Calculated properties

| formula | space group | method | result |
|---|---|---|---|
| Y₂Pd₅Ga | I4mm, no. 107 | r²SCAN | n(Y 4d) per atom summed over filled states 1.9; centre of gravity of the occupied Y 4d states with respect to the Fermi energy -3.25 eV; n(Pd 4d) per atom summed over filled states 9.3; centre of gravity of the occupied Pd 4d states with respect to the Fermi energy -3.38 eV; n(Ga 4s) per atom summed over filled states 1.2; centre of gravity of the occupied Ga 4s states with respect to the Fermi energy -6.69 eV |
| CaAl₂TeO₆ | C2/c, no. 15 | r²SCAN | n(O 2p) per atom summed over filled states 5.2; occupied O 2p band centre relative to the VBM -2.62 eV |
| Mg₂In₃Sn₃ | Pmmm, no. 47 | r²SCAN | n(Sn 5p) per atom summed over filled states 2.7; centre of gravity of the occupied Sn 5p states with respect to the Fermi energy -3.02 eV |
| Hf(CN₂)₂ | Pbcn, no. 60 | r²SCAN | n(Hf 5d) per atom summed over filled states 1.9; occupied Hf 5d band centre relative to the VBM -4.37 eV; n(C 2p) per atom summed over filled states 1.9; occupied C 2p band centre relative to the VBM -4.69 eV; n(N 2p) per atom summed over filled states 3.9; occupied N 2p band centre relative to the VBM -3.49 eV |
| CaRh₂O₄ | Fd3̄m, no. 227 | r²SCAN | n(Rh 4d) per atom summed over filled states 7.3; occupied Rh 4d band centre relative to the VBM -2.29 eV; n(O 2p) per atom summed over filled states 5.0; occupied O 2p band centre relative to the VBM -4.50 eV |
| Ba₂Pd₃SnSb₄ | P4̄m2, no. 115 | r2SCAN+rVV10 | n(Ba 5p) per atom summed over filled states 6.0; centre of gravity of the occupied Ba 5p states with respect to the Fermi energy -13.83 eV; n(Pd 4d) per atom summed over filled states 9.4; centre of gravity of the occupied Pd 4d states with respect to the Fermi energy -3.15 eV; n(Sn 5s) per atom summed over filled states 1.6; centre of gravity of the occupied Sn 5s states with respect to the Fermi energy -7.48 eV |
| CrMnRuSn | F4̄3m, no. 216 | r²SCAN | n(Cr 3d) per atom summed over filled states 5.1; centre of gravity of the occupied Cr 3d states with respect to the Fermi energy -2.39 eV; n(Mn 3d) per atom summed over filled states 5.5; centre of gravity of the occupied Mn 3d states with respect to the Fermi energy -2.96 eV; n(Ru 4d) per atom summed over filled states 7.6; centre of gravity of the occupied Ru 4d states with respect to the Fermi energy -2.32 eV |
| FePt₃Sb₈ | P2/m, no. 10 | r²SCAN | n(Sb 5p) per atom summed over filled states 3.3; centre of gravity of the occupied Sb 5p states with respect to the Fermi energy -3.42 eV |
| NaAc₂WO₆ | R3̄, no. 148 | r2SCAN+U | n(Ac 6d) per atom summed over filled states 1.1; occupied Ac 6d band centre relative to the VBM -4.59 eV; n(Ac 5f) per atom summed over filled states 0.4; occupied Ac 5f band centre relative to the VBM -4.07 eV; n(W 5d) per atom summed over filled states 3.2; occupied W 5d band centre relative to the VBM -5.28 eV |
| MnV(PO₄)₂ | P1, no. 1 | r2SCAN+U | n(O 2p) per atom summed over filled states 5.0; occupied O 2p band centre relative to the VBM -4.63 eV |
| C13H9Cl2NO3S | P-1 | r2SCAN+rVV10 | n(C 2p) per atom summed over filled states 2.7; occupied C 2p band centre relative to the VBM -4.55 eV; n(H 1s) per atom summed over filled states 0.7; occupied H 1s band centre relative to the VBM -5.75 eV; n(O 2p) per atom summed over filled states 4.7; occupied O 2p band centre relative to the VBM -3.52 eV |
| KTlBe₂Cl₆ | C2/c, no. 15 | r2SCAN+rVV10 | n(K 3p) per atom summed over filled states 6.0; occupied K 3p band centre relative to the VBM -11.60 eV; n(Tl 6s) per atom summed over filled states 1.9; occupied Tl 6s band centre relative to the VBM -2.46 eV; n(Tl 6p) per atom summed over filled states 0.6; n(Cl 3p) per atom summed over filled states 5.4 |
| Ba₈Pt₃As | R3̄m, no. 166 | r2SCAN+rVV10 | n(As 4p) per atom summed over filled states 5.0; centre of gravity of the occupied As 4p states with respect to the Fermi energy -1.97 eV |
| La8RuRh3 | C222 | r²SCAN | n(La 5d) per atom summed over filled states 2.0; centre of gravity of the occupied La 5d states with respect to the Fermi energy -1.80 eV; n(La 4f) per atom summed over filled states 0.2; centre of gravity of the occupied La 4f states with respect to the Fermi energy -2.07 eV; n(Ru 4d) per atom summed over filled states 7.4; centre of gravity of the occupied Ru 4d states with respect to the Fermi energy -2.15 eV |
| ScTaAg | P4/nmm, no. 129 | r²SCAN | n(Sc 3d) per atom summed over filled states 1.9; centre of gravity of the occupied Sc 3d states with respect to the Fermi energy -1.65 eV; n(Ta 5d) per atom summed over filled states 4.1; centre of gravity of the occupied Ta 5d states with respect to the Fermi energy -1.80 eV; n(Ag 4d) per atom summed over filled states 9.8; centre of gravity of the occupied Ag 4d states with respect to the Fermi energy -5.13 eV |
| Ba2GaAsN | P21/m | r2SCAN+rVV10 | n(Ba 5p) per atom summed over filled states 5.9; centre of gravity of the occupied Ba 5p states with respect to the Fermi energy -13.70 eV; n(Ga 4s) per atom summed over filled states 1.1; centre of gravity of the occupied Ga 4s states with respect to the Fermi energy -7.58 eV; n(Ga 4p) per atom summed over filled states 1.9; centre of gravity of the occupied Ga 4p states with respect to the Fermi energy -3.39 eV |